With r2SCAN, we obtain for Ag₂PbSiTe₄ (space group No. 121) a unit-cell volume (Z = 2) of 538.8 Å³.
Calculations on Mn₂Fe₃Al (space group No. 65) with r2SCAN yield a unit-cell volume (Z = 2) of 150.1 Å³.